First-principles data

r2SCAN run on orthorhombic Y-Sc-Ru compound YSc₂Ru in #63 finished: formation energy relative to the convex hull = 58 meV/atom, cohesion energy = 4.94 eV/atom, Fermi-level density of states = 0.91 per eV per atom, bare electronic specific heat coefficient γ = 8.64 mJ/(mol K²), density = 5.03 g/cc
r2SCAN run on orthorhombic hafnium titanium arsenide HfTi₂As in #63 finished: formation energy relative to the convex hull = 0.0 meV/atom, cohesion energy = 5.42 eV/atom, Fermi-level density of states = 0.59 per eV per atom, bare electronic specific heat coefficient γ = 5.56 mJ/(mol K²), density = 8.28 g/cc, formation energy E_f calculated with spin–orbit coupling (SOC) = -0.766 eV/atom
r2SCAN run on ScRu6Al5 in Immm finished: formation energy relative to the convex hull = 5 meV/atom, cohesion energy = 5.66 eV/atom, Fermi-level density of states = 0.88 per eV per atom, bare electronic specific heat coefficient γ = 24.8 mJ/(mol K²), density = 7.89 g/cc
r2SCAN+rVV10 run on orthorhombic TeSeBr in #63 finished: formation energy relative to the convex hull = 53 meV/atom, cohesion energy = 2.35 eV/atom, Fermi-level density of states = 0.25 per eV per atom, bare electronic specific heat coefficient γ = 1.77 mJ/(mol K²), density = 5.11 g/cc, formation energy E_f calculated with spin–orbit coupling (SOC) = -0.121 eV/atom
r2SCAN run on monoclinic hafnium manganese copper phosphide Hf₄MnCuP₂ in #6 finished: formation energy relative to the convex hull = 61 meV/atom, cohesion energy = 5.71 eV/atom, Fermi-level density of states = 0.39 per eV per atom, bare electronic specific heat coefficient γ = 7.44 mJ/(mol K²), density = 11.13 g/cc, formation energy E_f calculated with spin–orbit coupling (SOC) = -0.798 eV/atom
r2SCAN run on hexagonal Ho-Pt-In compound HoPt₂In in #194 (remark: 4f levels left out) finished: formation energy relative to the convex hull = 0.0 meV/atom, Fermi-level density of states = 0.54 per eV per atom, bare electronic specific heat coefficient γ = 5.12 mJ/(mol K²), density = 13.95 g/cc, formation energy E_f calculated with spin–orbit coupling (SOC) = -1.074 eV/atom
r2SCAN run on ScRh2Ge in P4/mmm finished: formation energy relative to the convex hull = 53 meV/atom, cohesion energy = 5.58 eV/atom, Fermi-level density of states = 0.35 per eV per atom, bare electronic specific heat coefficient γ = 3.28 mJ/(mol K²), density = 8.97 g/cc
r2SCAN run on hexagonal niobium iron boride NbFeB in #189 finished: formation energy relative to the convex hull = 62 meV/atom, cohesion energy = 6.27 eV/atom, Fermi-level density of states = 0.40 per eV per atom, bare electronic specific heat coefficient γ = 2.85 mJ/(mol K²), density = 7.94 g/cc
r2SCAN run on monoclinic yttrium molybdenum silicide Y₂Mo₃Si₄ in #14 finished: formation energy relative to the convex hull = 7 meV/atom, cohesion energy = 5.55 eV/atom, Fermi-level density of states = 0.32 per eV per atom, bare electronic specific heat coefficient γ = 6.84 mJ/(mol K²), density = 6.36 g/cc
r2SCAN run on Au5Zn2 in Ibam finished: formation energy relative to the convex hull = 19 meV/atom, cohesion energy = 3.01 eV/atom, Fermi-level density of states = 0.23 per eV per atom, bare electronic specific heat coefficient γ = 3.78 mJ/(mol K²), density = 15.73 g/cc, formation energy E_f calculated with spin–orbit coupling (SOC) = -0.146 eV/atom
r2SCAN run on orthorhombic Sc-Zn-Ga compound Sc₃Zn₂Ga₃ in #63 finished: formation energy relative to the convex hull = 48 meV/atom, cohesion energy = 3.53 eV/atom, Fermi-level density of states = 0.40 per eV per atom, bare electronic specific heat coefficient γ = 7.52 mJ/(mol K²), density = 5.48 g/cc
r2SCAN run on orthorhombic La-Rh-Pd compound La₂RhPd in #38 finished: formation energy relative to the convex hull = 15 meV/atom, cohesion energy = 5.17 eV/atom, Fermi-level density of states = 0.58 per eV per atom, bare electronic specific heat coefficient γ = 5.44 mJ/(mol K²), density = 8.24 g/cc